DFT results

Li3NpS4 (space group P2/c)
functional: r2SCAN meta-GGA
electron density of states mass: 9.0 m_e
effective density of conduction states at 300 K: 6.8e+20 per cm³
distance to the next conduction band of its spin: 0.00 eV
hole mass: 3.2 m_e
hole density of states mass: 4.2 m_e
effective density of valence states at 300 K: 2.1e+20 per cm³

YCuTeS (space group P21/c)
functional: r2SCAN meta-GGA
electron density of states mass: 1.1 m_e
effective density of conduction states at 300 K: 2.8e+19 per cm³
distance to the next conduction band: 1.04 eV
hole mass: 0.63 m_e
hole density of states mass: 0.86 m_e
effective density of valence states at 300 K: 2e+19 per cm³